DFT results

Task: estimate the SevenNet-0 (machine-learned potential) result for ordered In0.75Ga0.25Te (Cmcm, no. 63) (remark: without LO-TO splitting).
Answer: highest optical phonon frequency at Γ 191 cm-1

Task: estimate the GGA-PBEsol result for KNbS2 (P-6m2, no. 187).
Answer: ε_s 11.9

Q: What does r²SCAN give for LaYPt4Sn2 (P-6m2, no. 187)?
A: The reflectivity at 450 nm is 36 %, the reflectivity at 550 nm is 37 %, the reflectivity at 633 nm is 46 % and the reflectivity at 650 nm is 48 %.

Q: What does r²SCAN give for Ti4NiPd (P4/mmm, no. 123)?
A: The bulk modulus is 152 GPa.

Task: estimate the r²SCAN result for CoCr2Te4 (C2/m, no. 12).
Answer: DOS(E_F) 0.31 per eV per atom

Q: What does r2SCAN+U+rVV10 give for LiWCl6 (P1)?
A: The average QTAIM atomic volume of Li is 3.5 Å^3, the average QTAIM atomic volume of W is 11.7 Å^3 and the average QTAIM atomic volume of Cl is 28.7 Å^3.

Q: What does HSE give for PtIn8O8 (Fm-3m)?
A: The theoretical E_g is 1.76 eV.

Q: What does r²SCAN give for PdPtZn6 (P4/mmm, no. 123)?
A: The electric field gradient (EFG) V_zz at palladium nuclei is 0.75 ×10²¹ V/m², the EFG asymmetry parameter η at the Pd site is 0.00, the absolute value of eQV_zz/h at the palladium nucleus is 12.0 MHz and the highest pure quadrupole resonance frequency of palladium is 3.61 MHz.

Task: estimate the r²SCAN result for Au2Ag2Ga (P4/mbm).
Answer: N(E) within ~0.2 eV of E_F 0.301 states/eV per atom

Task: estimate the HSE result for ZrNiCuAl (F-43m, no. 216).
Answer: N(E) within ~0.2 eV of E_F 0.285 states/eV per atom and mean Fermi velocity ⟨v_F⟩ 5.098 10⁵ m/s

Q: What does r2SCAN+rVV10 give for BaThAs2 (R-3m, no. 166)?
A: The m*_DOS (electrons) is 0.78 m0, the effective density of states in the conduction band at 300 K is 1.7e+19 cm^-3, the splitting between the lowest and second-lowest conduction bands is 1.94 eV, the hole effective mass is 0.55 m0, the hole DOS mass m_dh is 0.96 m0 and the effective valence band density of states (300 K) is 2.4e+19 cm^-3.

Q: What does r²SCAN give for TlMgB5O10 (P2_1/c, no. 14)?
A: The bulk modulus is 127 GPa.

Q: What does r²SCAN give for MgP4 (magnesium tetraphosphide) (P4_12_12, no. 92)?
A: The electric field gradient (EFG) V_zz at magnesium nuclei is 1.97 ×10²¹ V/m², the EFG asymmetry parameter η at the Mg site is 0.03, the absolute value of eQV_zz/h at the magnesium nucleus is 9.48 MHz and the highest pure quadrupole resonance frequency of magnesium is 2.84 MHz.

Q: What does r²SCAN give for Y4PdAl (F-43m)?
A: The n(Y 4d) per atom summed over filled states is 2.0, the occupied Y 4d band center relative to the Fermi level is -1.51 eV, the n(Pd 4d) per atom summed over filled states is 9.2, the occupied Pd 4d band center relative to the Fermi level is -3.81 eV, the n(Al 3p) per atom summed over filled states is 2.4 and the occupied Al 3p band center relative to the Fermi level is -2.14 eV.

Task: estimate the r²SCAN result for Sr2IrGaN (P4/mmm).
Answer: ΔE_f -0.56 eV per atom

Q: What does r²SCAN give for Ca5Sn3H (I4/mcm)?
A: The magnetic moment per atom is 0.07 μ_B/atom.

Q: What does r2SCAN+rVV10 give for Cu3Ga3Te4Se2 (C2, no. 5)?
A: The hole eff. mass (32° from ab-plane normal) is 0.40 m0, the b-axis hole effective mass is 0.54 m0 and the hole effective mass along a direction 23° from [10−1] is 0.72 m0.

Task: estimate the r2SCAN+U+rVV10 result for Tl3TiCl6 (P21/c).
Answer: Curie temperature 1.1 K, mean-field estimate of the ordering temperature 1.5 K, Θ_CW 1.5 K, magnon bandwidth 1.3 meV, spin-wave stiffness 6.0 meV Å² and A_ex 0.01 pJ/m

Task: estimate the r2SCAN+rVV10 result for the (110) surface of TlGaTe2 (I4/mcm) (ending in half a plane of Tl over Te, from the bulk band edges).
Answer: valence band maximum below the vacuum level 4.33 eV

Q: What does r2SCAN + SOC give for hole-type charge carriers in TlNdSe2 (R-3m, no. 166)?
A: The (S²σ/τ)_max at T = 900 K subject to abs(S) ≥ 100 μV/K is 12 ×10¹⁰ W/(m K² s).

Task: estimate the r²SCAN result for Co21In2B6 (Fm-3m).
Answer: density 8.69 g cm⁻³, cohesive energy 4.90 eV per atom and DOS at E_F 0.83 per eV per atom

Task: estimate the HSE result for CsNaSbCl6 (P312, no. 149).
Answer: theoretical minimum vertical gap between the valence and conduction bands 1.01 eV and theoretical E_gap with SO coupling 0.96 eV

Task: estimate the r²SCAN result for ScZr5C6 (C2/m, no. 12).
Answer: real part of the dielectric constant at a wavelength of 633 nm -1.0 and imaginary part of the dielectric constant at a wavelength of 633 nm 13

Q: What does r²SCAN give for Mo 3d core-level photoemission in 3R-molybdenum(IV) telluride (reference: molybdenum, in space group 229)?
A: The E_B measured from E_VBM is 227.65 eV, the core-level ΔE_b is -0.25 eV, the ΔBE (initial-state contribution) is -0.19 eV and the final-state relaxation component of ΔBE is -0.06 eV.